Formula & Space group & Case & Theory & Remark & Result \\
\hline
Cu2Al & I4/mmm & - & DFT-r2SCAN & - & states at the Fermi level 0.22 per eV per atom \\
Y$_5$NiSb$_2$ & Pnma & - & r²SCAN+rVV10 & - & states at Fermi level with spin-orbit coupling 0.54 per eV per atom \\
NaTaPd$_6$ & P4/mmm & - & DFT-r2SCAN & - & density 11.25 g/cm³; energy above competing phases 65 meV/atom; cohesive energy 4.48 eV/atom; states at Fermi level 0.49 per eV per atom \\
LaPtInGa$_2$ (1 0 0) surface & P4/nmm & thickness t = 6.6 Å & DFT-HSE06 & - & density of states within about 0.2 eV of the Fermi level 0.430 states/eV per atom \\
MgPd$_6$Al & P4/mmm & - & vdW-DF2 & - & energy of formation -0.52 eV per atom \\
Nb$_3$WSe$_8$ & Cm & - & r²SCAN+rVV10 & - & log moment slope with log volume 1.83; hydrostatic bulk modulus 36.8 GPa \\
Ca$_3$Mg$_5$ & Cmmm & - & DFT-r2SCAN & - & reflectance (450 nm) 66 %; reflectance (550 nm) 70 %; reflectance (633 nm) 71 %; reflectance (650 nm) 72 % \\
CdRh$_2$S$_4$ (1 0 0) surface & Fd$\bar{3}$m & alternate slab termination & DFT-r2SCAN & may be polar & surface energy 1.05 J/m² \\
aluminum nitride & - & pair made of substitutional germanium on the aluminum site and substitutional zirconium on the aluminum site & DFT-HSE06 & - & binding energy (positive if they attract) (Fermi level at the valence band's top) -0.55 eV; binding energy (positive if they attract) (Fermi level at mid-gap) -0.55 eV; binding energy (positive if they attract) (between neutral defects) 1.49 eV \\
BaPdO$_3$ & P6$_3$mc & - & DFT-HSE06 & - & lattice constant a 5.736 Å; lattice constant c 5.309 Å; density 6.406 g/cm³; mean distance to the nearest neighbour 2.138 Å \\
BaAu$_4$Al$_8$Ge & P4mm & - & DFT-r2SCAN & - & states at Fermi level with spin-orbit coupling 0.27 per eV per atom \\
SrMgO$_2$ & P6$_3$/mmc & - & DFT-HSE06 & - & calculated least direct gap 4.82 eV; calculated band gap with spin-orbit coupling 4.82 eV; density 4.68 g/cm³; energy above competing phases 223 meV/atom \\